First-principles data

V₆AuAl₅ in #71 / r2SCAN / N(EF) with SOC 0.26 per eV per atom
Pt₂Cu₂ZnGa₂ in #12 / r2SCAN / N(EF) with SOC 0.21 per eV per atom
Cu4AuZn4 in I4/mmm / r2SCAN / N(EF) with SOC 0.27 per eV per atom
Ag2AuTe5 in C2/m / r2SCAN+rVV10 / N(EF) with SOC 0.28 per eV per atom
MgRuSn in #43 / r2SCAN / N(EF) with SOC 0.015 per eV per atom
CaSc₃Pt₈ in #160 / r2SCAN / N(EF) with SOC 0.63 per eV per atom / cohesion energy calculated with SO coupling 5.60 eV per atom
SrPt₃P in #99 / r2SCAN / N(EF) with SOC 0.64 per eV per atom
Hf₃V₈Mo in #160 / r2SCAN / N(EF) with SOC 1.47 per eV per atom
Ti5WIn2 in I4/mmm / r2SCAN / N(EF) with SOC 0.57 per eV per atom
LaNbIr₂Al in #119 / r2SCAN / N(EF) with SOC 1.09 per eV per atom / cohesion energy calculated with SO coupling 6.13 eV per atom
Mg₄Ni₃Sn₈ in #115 / r2SCAN / N(EF) with SOC 0.48 per eV per atom
Hf2CoNiIr2Al2 in P-4m2 / r2SCAN / N(EF) with SOC 0.40 per eV per atom / cohesion energy calculated with SO coupling 6.01 eV per atom
NbPd₉Sn₂ in #123 / r2SCAN / N(EF) with SOC 0.33 per eV per atom
HfZrAg₂Ge₄ in #99 / r2SCAN / N(EF) with SOC 0.38 per eV per atom
Y3HfZn4 in P4/mmm / r2SCAN / N(EF) with SOC 0.82 per eV per atom / cohesion energy calculated with SO coupling 3.34 eV per atom
Hf₃Co₈Zn in #160 / r2SCAN / N(EF) with SOC 0.96 per eV per atom / cohesion energy calculated with SO coupling 4.95 eV per atom
TaNb₂W₂ in #63 / r2SCAN / N(EF) with SOC 0.88 per eV per atom / cohesion energy calculated with SO coupling 7.13 eV per atom
Sc₂Mg₂CuAgAu₂ in #115 / r2SCAN / N(EF) with SOC 0.52 per eV per atom
Ca₈Ir₂In in #5 / r2SCAN / N(EF) with SOC 0.58 per eV per atom
TlCuPaS₄ in #11 / r2SCAN / N(EF) with SOC 0.12 per eV per atom
Ca₂TiIr₄Si₃ in #115 / r2SCAN / N(EF) with SOC 0.45 per eV per atom / cohesion energy calculated with SO coupling 5.80 eV per atom
SrAuZn₂Ga in #44 / r2SCAN / N(EF) with SOC 0.48 per eV per atom
Pt2InGa3 in Pmc21 / r2SCAN / N(EF) with SOC 0.32 per eV per atom
Fe₃Pt₆Cu in #11 / r2SCAN / N(EF) with SOC 0.62 per eV per atom / cohesion energy calculated with SO coupling 5.12 eV per atom
Ti₆WIn in #166 / r2SCAN / N(EF) with SOC 0.79 per eV per atom
Ba₃Ta₂MoO₉ in #164 / r2SCAN+U / N(EF) with SOC 0.13 per eV per atom
PtCu₃Zn in #12 / r2SCAN / N(EF) with SOC 0.32 per eV per atom / cohesion energy calculated with SO coupling 3.85 eV per atom
Ba₂PdSbO₆ in #225 / r2SCAN / N(EF) with SOC 0.13 per eV per atom
Y₅SiBi₄ in #87 / r2SCAN+rVV10 / N(EF) with SOC 0.23 per eV per atom
BaAu₅Ga₂ in #71 / r2SCAN / N(EF) with SOC 0.37 per eV per atom
CuAuZn₃ in #63 / r2SCAN / N(EF) with SOC 0.23 per eV per atom
Pd₂PtAg₅ in #55 / r2SCAN / N(EF) with SOC 0.35 per eV per atom